First-principles data

Q: What does derived from r2SCAN and from the RPA on formation and cohesion (on r2SCAN's orbitals) give for Zr2Rh6B in No. 225?
A: The heat released on formation per unit volume in the random phase approximation is 9.44 kJ/cm³.